{"compound": "Nd3CuO", "space_group": "Cmcm", "method": "r2SCAN, with independent particles", "film's extinction coefficient k at 365 nm": 1.93, "film's refractive index n at 365 nm": 1.98}